Calculated properties

rock salt HgSe by CHGNet 0.3.0 (machine-learned potential) → unit cell volume 196.8 Å³, number of atoms in the cell 8
pretulite (ScPO4) by r²SCAN → unit-cell volume (24 atoms) 252.1 Å³
MoPb2 in P6222 by PET-OMat-S (machine-learned potential) → unit cell volume (Z = 3) 202.9 Å³
MnCoB2 in Pmc21 by SevenNet-0 (machine-learned potential) → unit cell volume 63.68 Å³, number of formula units Z 2
D019 V3Sn in P63/mmc by HSE06 → unit cell volume (Z = 2) 121.5 Å³
Cs3TlGe2O7 in C2/c by r²SCAN → unit-cell volume 1104 Å³, number of atoms in the cell 52
PbVS3 in P63/mmc by PBE → cell volume 206.3 Å³, number of formula units Z 2
MoPtNi2 in I4/mmm by WC → volume of the unit cell 102.3 Å³, number of formula units Z 2